{"compound": "Ba2RhO4", "space_group": "I4/mmm", "method": "r2SCAN meta-GGA", "lowest plasma energy E_p over electric-field directions [eV]": 0.26, "fraction of incident solar radiation absorbed by a flat surface [%]": 73, "T_vis (daylight, 200 nm thick film) [%]": 3}
{"compound": "BaIn3", "space_group": "Pm-3m", "system": "wavelength: 633, thickness: 10", "method": "GGA-PBE", "lowest plasma energy E_p over electric-field directions [eV]": 5.55, "optical reflectance for 633 nm light [%]": 81, "−ε_1/ε_2 at 633 nm": 1.76, "CIELAB L*": 90, "CIELAB a*": 4, "b*": 6}
{"compound": "LiMgIn", "space_group": "I4mm", "system": "wavelength: 800, thickness: 10", "method": "GGA-PBEsol", "lowest plasma energy E_p over electric-field directions [eV]": 2.91, "second-largest principal plasma energy ħω_p as a fraction of the largest": 1, "optical reflectance for 800 nm light [%]": 72, "−ε_1/ε_2 at 800 nm": 0.39, "CIELAB L*": 90, "CIELAB a*": -3}
{"compound": "BaMg₂Sn₂", "space_group": "P4/nmm", "system": "wavelength: 633, thickness: 10", "method": "r2SCAN+rVV10", "lowest plasma energy E_p over electric-field directions [eV]": 0.50, "second-largest principal plasma energy ħω_p as a fraction of the largest": 1, "optical reflectance for 633 nm light [%]": 42, "−ε_1/ε_2 at 633 nm": 0.00, "CIELAB L*": 75, "CIELAB a*": -3}
{"compound": "Pd₆Tl₂B", "space_group": "Fm3̄m", "system": "wavelength: 633, thickness: 10", "method": "GGA-PBEsol", "lowest plasma energy E_p over electric-field directions [eV]": 4.04, "optical reflectance for 633 nm light [%]": 69, "−ε_1/ε_2 at 633 nm": 0.71, "CIELAB L*": 82, "CIELAB a*": 3, "b*": 10}
{"compound": "Pd₂InAl", "space_group": "Fm3̄m", "method": "r2SCAN meta-GGA", "lowest plasma energy E_p over electric-field directions [eV]": 8.24, "fraction of incident solar radiation absorbed by a flat surface [%]": 27, "−ε_1/ε_2 at 633 nm": 2.93, "optical reflectance for 633 nm light [%]": 79, "T_vis (daylight, 10 nm thick film) [%]": 65, "variation of reflectance R with polarisation at 633 nm [points]": 0}
{"compound": "Li₇TlSe₂", "space_group": "I4/mmm", "method": "r2SCAN+rVV10", "lowest plasma energy E_p over electric-field directions [eV]": 0.21, "fraction of incident solar radiation absorbed by a flat surface [%]": 57, "−ε_1/ε_2 at 633 nm": 0.00, "optical reflectance for 633 nm light [%]": 13}
{"compound": "KSr2Cu2I2", "space_group": "P-6m2", "system": "wavelength: 633, thickness: 10", "method": "r2SCAN meta-GGA", "lowest plasma energy E_p over electric-field directions [eV]": 0.38, "optical reflectance for 633 nm light [%]": 44, "−ε_1/ε_2 at 633 nm": 0.00, "CIELAB L*": 60, "CIELAB a*": 14, "b*": 18}
{"compound": "InTi₂Si₂N₅", "space_group": "R3̄m", "method": "r2SCAN+rVV10", "lowest plasma energy E_p over electric-field directions [eV]": 0.55, "fraction of incident solar radiation absorbed by a flat surface [%]": 39, "−ε_1/ε_2 at 633 nm": 0.92, "optical reflectance for 633 nm light [%]": 64}
{"compound": "Li₃Hg", "space_group": "P6₃/mmc", "system": "wavelength: 300, thickness: 10", "method": "GGA-PBE", "lowest plasma energy E_p over electric-field directions [eV]": 5.40, "optical reflectance for 300 nm light [%]": 64, "−ε_1/ε_2 at 300 nm": 1.55, "CIELAB L*": 94, "CIELAB a*": 1, "b*": -2}
{"compound": "Ti₂TlC MAX phase", "system": "wavelength: 633, thickness: 10", "method": "r2SCAN meta-GGA", "lowest plasma energy E_p over electric-field directions [eV]": 1.79, "optical reflectance for 633 nm light [%]": 54, "−ε_1/ε_2 at 633 nm": 0.00, "CIELAB L*": 78, "CIELAB a*": -1, "b*": 7}
{"compound": "Na₂MgP", "space_group": "P4/nmm", "method": "r2SCAN+rVV10", "lowest plasma energy E_p over electric-field directions [eV]": 0.52, "fraction of incident solar radiation absorbed by a flat surface [%]": 66, "−ε_1/ε_2 at 633 nm": 0.00, "optical reflectance for 633 nm light [%]": 26}